DFT results

* AuAs3O8 (space group C2/m): HSE06 cell volume 361.3 Å³, number of atoms in the cell 24
* YCo3NiB (space group P6/mmm): PBEsol cell volume 140.7 Å³, number of formula units Z 2, volume per atom 11.72 Å³
* 1T-VSe2 (space group P-3m1): PBE+D3 cell volume (3 atoms) 56.37 Å³
* rutile-type WO2: r²SCAN cell volume 66.55 Å³, number of formula units Z 2
* Ir5Ru (space group P4/mmm): LDA cell volume 81.83 Å³, number of formula units Z 1, volume per atom 13.64 Å³
* TiTa2 (space group P-3m1): r²SCAN cell volume (Z = 2) 106.1 Å³
* Nb3Fe2Ni (space group I4/mmm): PBEsol cell volume 335.7 Å³, number of formula units Z 4
* CuPt-ordered GaAlAs2: GFN1-xTB (tight binding) cell volume (hexagonal axes, 12 atoms) 273.8 Å³, volume per atom 22.81 Å³
* ZrS2Br2 (space group C2/m): r2SCAN+D3(BJ)-ATM cell volume (Z = 4) 533.0 Å³
* Ag2Cu2Zn (space group R-3m): PET-OMat-S (machine-learned potential) cell volume (hexagonal axes, Z = 3) 223.1 Å³
* Mg2SiGeBi4 (space group I-4): r²SCAN cell volume (16 atoms) 540.5 Å³, volume per atom 33.78 Å³
* K2CdSnS4 (space group C2): PBEsol cell volume 447.5 Å³, number of atoms in the cell 16